Compound  Space group  Theory  Result
ordered Sn0.5Si0.5O2  Pmma  r²SCAN  unit-cell volume (12 atoms) 265.1 Å³; volume per atom 22.10 Å³
Ru-Ir-Co compound RuIrCo  P3m1  PET-OMat-S (machine-learned potential)  unit cell volume 39.59 Å³; number of formula units Z 1; volume per atom 13.20 Å³
Fe5S4 (iron sulfide)  I4/m  GGA-PBEsol  unit cell volume (Z = 2) 215.7 Å³
elpasolite Cs2AgSbCl6  -  r²SCAN+rVV10  conventional cell volume 1196 Å³; number of atoms in the cell 40
Zr-Ag-In compound Zr2AgIn  P4/mmm  OFR2  cell volume 81.37 Å³; number of atoms in the cell 4
HfZrN2  I41/amd  PET-OMat-S (machine-learned potential)  volume of the conventional unit cell 190.3 Å³; number of atoms in the cell 16; volume per atom 11.89 Å³
Li-Ir-Sn compound Li2IrSn  F-43m  r²SCAN+rVV10  unit-cell volume 240.2 Å³; number of formula units Z 4; volume per atom 15.01 Å³
Sr7Mn4O15 (strontium manganese oxide)  P21/c  r²SCAN+U  unit cell volume (Z = 2) 681.2 Å³
cubic BaZrO3  -  HSE06  unit-cell volume (Z = 1) 73.65 Å³
ZrTi3N2 (zirconium titanium nitride)  Amm2  GGA-PBEsol  unit-cell volume 155.4 Å³; number of formula units Z 2
tetragonal KO2  -  HSEsol  cell volume V 100.1 Å³; number of atoms in the cell 6
InScTe3 (indium scandium telluride)  Cc  GGA-PBE  cell volume 745.2 Å³; number of atoms in the cell 20
Sb1 Se1 Te1  C2/m  GGA-PBEsol  unit-cell volume 377.2 Å³; number of atoms in the cell 12; volume per atom 31.43 Å³
Li-In compound LiIn2  Cmcm  r²SCAN  conventional cell volume 274.7 Å³; number of atoms in the cell 12
Ag1 Bi2 Cl1 S3  P21/m  PET-OMat-S (machine-learned potential)  volume of the conventional unit cell (14 atoms) 337.6 Å³; volume per atom 24.11 Å³
Zr-Ir-Pd compound Zr6IrPd  I4/mmm  r²SCAN+SOC  cell volume 328.1 Å³; number of atoms in the cell 16; volume per atom 20.51 Å³
Ta-Mo compound Ta2Mo  Fmmm  EAM (force field)  unit-cell volume 204.8 Å³; number of atoms in the cell 12
Ga1 Ge1 S1  R-3m  optB88-vdW  conventional cell volume (hexagonal axes, 18 atoms) 422.8 Å³
Mg3SnO4 (magnesium tin oxide)  Pm-3m  SevenNet-0 (machine-learned potential)  volume of the unit cell 96.22 Å³; number of formula units Z 1; volume per atom 12.03 Å³
Ca3Pd6SnPb2  Immm  MACE-MPA-0 (machine-learned potential)  volume of the conventional unit cell (24 atoms) 487.7 Å³
Y4AsS2  C2/m  r²SCAN  unit cell volume 347.5 Å³; number of formula units Z 2
Fe3TcO8 (iron technetium oxide)  C2  r²SCAN  volume of the unit cell (24 atoms) 255.1 Å³
Ti-Ni-Pt compound Ti2Ni5Pt  Cmcm  GGA-PBEsol  unit cell volume 381.8 Å³; number of formula units Z 4
YAgS2  P3m1  HSE06  volume of the unit cell 93.99 Å³; number of formula units Z 1